Experimentally, Li2MgSnSe4 (orthorhombic) has a density of 3.867 g/cm³ (calculated from X-ray cell).
Task: estimate the r2SCAN+rVV10 result for Li2MgSnSe4 [P2/m].
Answer: crystal density 4.75 g cm⁻³, ΔE vs. competing phases 27 meV atom⁻¹ and cohesive energy 3.48 eV atom⁻¹

Q: What does hybrid DFT (HSE06) give for CmHfTa$_3$C$_5$ [R3m]?
A: The crystal density is 13.99 g cm⁻³.

Task: estimate the DFT (r2SCAN) result for Br$_2$MgO$_4$ [P2$_1$/c].
Answer: crystal density 3.51 g cm⁻³, ΔE vs. competing phases 247 meV atom⁻¹ and cohesive energy 2.86 eV atom⁻¹

Q: What does DFT (PBE) give for Cl$_6$Cs$_2$MnV [Fm$\bar{3}$m]?
A: The crystal density is 3.65 g cm⁻³, the ΔE vs. competing phases is 74 meV atom⁻¹ and the cohesive energy is 3.44 eV atom⁻¹.

Q: What does r2SCAN+rVV10 give for CaHPbTl$_5$ [P4/nmm]?
A: The crystal density is 10.06 g cm⁻³, the ΔE vs. competing phases is 30 meV atom⁻¹, the cohesive energy is 2.63 eV atom⁻¹ and the electronic DOS g(E$_F$) is 0.29 per eV per atom.

Q: What does DFT (r2SCAN) give for BaCa$_2$O$_7$Zr$_2$ [Cmc2$_1$]?
A: The crystal density is 4.93 g cm⁻³, the ΔE vs. competing phases is 46 meV atom⁻¹ and the cohesive energy is 6.61 eV atom⁻¹.

Task: estimate the DFT (PBE) result for HfN$_2$Ti [I4$_1$/amd].
Answer: crystal density 9.79 g cm⁻³, ΔE vs. competing phases 24 meV atom⁻¹, cohesive energy 7.23 eV atom⁻¹ and electronic DOS g(E$_F$) 0.40 per eV per atom

Task: estimate the DFT (r2SCAN) result for CaOSeZn [P6$_3$mc].
Answer: crystal density 4.45 g cm⁻³, ΔE vs. competing phases 24 meV atom⁻¹ and cohesive energy 4.24 eV atom⁻¹

Task: estimate the DFT (r2SCAN) result for CuHf$_2$Mn [P4/mmm].
Answer: crystal density 11.41 g cm⁻³, ΔE vs. competing phases 81 meV atom⁻¹, cohesive energy 5.05 eV atom⁻¹ and electronic DOS g(E$_F$) 0.71 per eV per atom

Q: What does DFT (r2SCAN) give for CeN$_2$Ra [P4/nmm]?
A: The crystal density is 7.56 g cm⁻³ and the cohesive energy is 4.93 eV atom⁻¹.

Task: estimate the r2SCAN+U+rVV10 result for K2NiVF6 [P4/mmm].
Answer: crystal density 3.75 g cm⁻³ and ΔE vs. competing phases 43 meV atom⁻¹

Task: estimate the DFT (r2SCAN) result for Sc3IrPt2Sn3 [P-62m].
Answer: crystal density 10.27 g cm⁻³, ΔE vs. competing phases -13 meV atom⁻¹, cohesive energy 5.52 eV atom⁻¹ and electronic DOS g(E$_F$) 0.32 per eV per atom